First-principles data

Cu2CoAl3 (space group P4/mmm); r²SCAN; mass density 5.962 g/cm^3; mean distance to the closest neighbouring atom 2.507 Å; unit-cell edge length a 2.900 Å; cell length c 8.840 Å; avg. NN distance at the Co site (14 neighbors) 2.645 Å